Simulation summary

1. amorphous Si75Al13Ta12 oxide: DFT-r2SCAN (remark: a learned potential made the glass) formation energy -2.911 eV/atom
2. amorphous GaGeAsSe (atomic ratio Ga:Ge:As:Se = 9:11.5:24:55.5): r²SCAN+D3 (remark: a learned potential made the glass) formation energy -0.196 eV/atom
3. amorphous Si26.3Sc10.7O51.7N11.3: DFT-r2SCAN (remark: a learned potential made the glass) formation energy -2.728 eV/atom
4. amorphous As35Te65: r²SCAN+D3 (remark: a learned potential made the glass) formation energy 0.113 eV/atom
5. amorphous Sr50Si38Ta12 oxide: DFT-r2SCAN (remark: a learned potential made the glass) formation energy -3.164 eV/atom